Simulation summary

[DFT-r2SCAN] Ga2Ni2Mg (space group P4/mbm): hyperbolic spectral bandwidth Δ(ħω) = 0.00 eV, avg. Im ε_inter for λ from 800 to 2500 nm = 26
[DFT-r2SCAN] Cu3Y2 (space group Cmcm): hyperbolic spectral bandwidth Δ(ħω) = 0.00 eV, avg. Im ε_inter for λ from 800 to 2500 nm = 52
[DFT-r2SCAN] Zr6RhAs2 (space group P-62m): hyperbolic spectral bandwidth Δ(ħω) = 0.00 eV, avg. Im ε_inter for λ from 800 to 2500 nm = 37
[DFT-r2SCAN] Ba5Au6 (space group Cmmm): hyperbolic spectral bandwidth Δ(ħω) = 0.00 eV, avg. Im ε_inter for λ from 800 to 2500 nm = 18
[DFT-r2SCAN] Ga3Au3Y (space group P2_1/m): hyperbolic spectral bandwidth Δ(ħω) = 0.00 eV, avg. Im ε_inter for λ from 800 to 2500 nm = 46
[DFT-r2SCAN] RhWTa6 (space group I4/mmm): hyperbolic spectral bandwidth Δ(ħω) = 0.00 eV, avg. Im ε_inter for λ from 800 to 2500 nm = 48
[DFT-r2SCAN] NiMnScP2 (space group I-4m2): hyperbolic spectral bandwidth Δ(ħω) = 0.00 eV, avg. Im ε_inter for λ from 800 to 2500 nm = 35
[DFT-r2SCAN] Ga2In4Ca (space group Cmmm): hyperbolic spectral bandwidth Δ(ħω) = 0.00 eV, avg. Im ε_inter for λ from 800 to 2500 nm = 68
[DFT-r2SCAN] Ir3RhY2Ge4 (space group P-4m2): hyperbolic spectral bandwidth Δ(ħω) = 0.00 eV, avg. Im ε_inter for λ from 800 to 2500 nm = 36
[DFT-r2SCAN] AgZr2C (space group R-3m): hyperbolic spectral bandwidth Δ(ħω) = 0.00 eV, avg. Im ε_inter for λ from 800 to 2500 nm = 34
[DFT-r2SCAN] RhPd2Ag (space group R-3m): hyperbolic spectral bandwidth Δ(ħω) = 0.00 eV, avg. Im ε_inter for λ from 800 to 2500 nm = 50
[DFT-r2SCAN] Zn2AgBa (space group R3m): hyperbolic spectral bandwidth Δ(ħω) = 0.00 eV, avg. Im ε_inter for λ from 800 to 2500 nm = 27